formula  symmetry  theory  remark  result
Sc4GaSbO  Cmcm  r2SCAN  -  Sc 3d orbital occupancy per atom 1.8; normalized first moment of the occupied Sc 3d projected density of states about E_F -2.30 eV; Ga 4s orbital occupancy per atom 1.3; normalized first moment of the occupied Ga 4s projected density of states about E_F -6.49 eV; Ga 4p orbital occupancy per atom 2.9; normalized first moment of the occupied Ga 4p projected density of states about E_F -1.77 eV
Ag2HgGeTe2S2  C2  r²SCAN+rVV10 and r²SCAN  signs depend on the cell's orientation  piezoelectric strain tensor component d14 8.4 pC/N; piezoelectric strain tensor component d16 -17.6 pC/N; piezoelectric strain tensor component d21 -3.1 pC/N; piezoelectric strain tensor component d22 -2.3 pC/N; piezoelectric strain tensor component d23 5.4 pC/N; piezoelectric strain tensor component d25 13.1 pC/N